Sc4Au3Sn in No. 166 / PET-MAD-S 1.6 (machine-learned potential) / unit cell volume (hexagonal axes, Z = 3): 485.7 Å³
ordered Ga0.5In0.5P in No. 156 / LDA / cell volume V (8 atoms): 176.9 Å³ / volume per atom: 22.11 Å³
Co2FeAl in Fm-3m / PET-OMat-S (machine-learned potential) / cell volume V: 184.4 Å³ / number of formula units Z: 4
NbGeSb in No. 129 / PBEsol / unit cell volume (Z = 2): 112.1 Å³
ordered In0.75Al0.25N in No. 160 / LDA / cell volume (hexagonal axes, 24 atoms): 335.6 Å³
Sc3As2 in No. 166 / PBEsol / unit-cell volume (hexagonal axes): 330.3 Å³ / number of formula units Z: 3 / volume per atom: 22.02 Å³
NaLiSiO3 in Cc / r2SCAN / conventional cell volume: 266.9 Å³ / number of atoms in the cell: 24
CuGe3Si in No. 166 / r2SCAN / unit cell volume (hexagonal axes): 2952 Å³ / number of atoms in the cell: 150
Ni6BSi2 in No. 189 / SevenNet-l3i5 (machine-learned potential) / conventional cell volume: 92.41 Å³ / number of formula units Z: 1
Na3Sr3AsSb2 in P-62m / PBEsol+D3(BJ) / cell volume (9 atoms): 253.0 Å³
BaPCl in No. 9 / PBEsol / unit-cell volume: 353.7 Å³ / number of atoms in the cell: 12
calcite-type scandium borate / PBEsol / cell volume (hexagonal axes): 297.9 Å³ / number of atoms in the cell: 30 / volume per atom: 9.930 Å³
GeCSi4 in No. 2 / PET-OMAD-S (machine-learned potential) / unit-cell volume: 199.6 Å³ / number of atoms in the cell: 12 / volume per atom: 16.63 Å³
Ag2AuVTe4 in No. 111 / PET-OMat-S (machine-learned potential) / volume of the conventional unit cell: 268.3 Å³ / number of atoms in the cell: 8
Zn2Ti3O8 in No. 186 / r2SCANh / conventional cell volume (Z = 2): 281.1 Å³
CaAgO2 in No. 123 / r2SCAN / cell volume (Z = 1): 53.62 Å³ / volume per atom: 13.40 Å³
Ta (tantalum metal) in No. 229 / PBEsol / volume of the unit cell (2 atoms): 35.39 Å³ / volume per atom: 17.70 Å³
Bi2Zn in No. 139 / r2SCAN+rVV10 / volume of the conventional unit cell (Z = 2): 161.1 Å³
ScAlInGaO6 in No. 146 / PBEsol / conventional cell volume (hexagonal axes): 317.7 Å³ / number of atoms in the cell: 30 / volume per atom: 10.59 Å³
Hf36GaSn18P17 in No. 164 / r2SCAN / cell volume V (Z = 1): 1479 Å³ / volume per atom: 20.54 Å³
BaV2O6·H2O in P212121 / SCAN / volume of the conventional unit cell (48 atoms): 644.6 Å³
Ti5Co7 in No. 164 / r2SCAN / volume of the conventional unit cell: 154.1 Å³ / number of atoms in the cell: 12
Al5C3N in P63/mmc / r2SCAN / volume of the unit cell: 199.6 Å³ / number of atoms in the cell: 18
PbSi4C5 in No. 156 / GFN1-xTB (tight binding) / unit cell volume (Z = 1): 123.3 Å³